Calculated properties

Within DFT (LDA), CdGe2SiTe5 (space group P3m1) is found to have a volume of the unit cell (9 atoms) of 232.2 Å³.